DFT (PBE) gives hexagonal KLiMoO₄ in P6₃ a volume of the conventional unit cell of 256.6 Å³ and a number of formula units Z of 2.

r2SCAN+rVV10 gives monoclinic AcLiSb₂Se in P2₁/m a cell volume V of 269.8 Å³ and a number of formula units Z of 2.

DFT (r2SCAN) predicts that tetragonal Al₂InZr in I4̄m2 has a volume of the conventional unit cell (Z = 2) of 151.8 Å³.

PET-OMat-S (machine-learned potential) predicts that cubic Cl₆Rb₂S in Fm3̄m has a unit cell volume (36 atoms) of 1062 Å³.

r2SCAN+U predicts that monoclinic La₆O₁₃Zn₄ in Cm has a unit cell volume (Z = 2) of 654.1 Å³.

hybrid DFT (HSE06) predicts that trigonal Pb₅S₄Se₂Sn in P3̄m1 has a unit cell volume of 325.7 Å³ and a number of atoms in the cell of 12.

DFT (PBEsol) gives cubic BPt₆Zr₂ in Fm3̄m a volume of the conventional unit cell of 553.9 Å³ and a number of formula units Z of 4.

AM05 predicts that HfZrCSb in P63mc has a unit cell volume (Z = 2) of 138.0 Å³.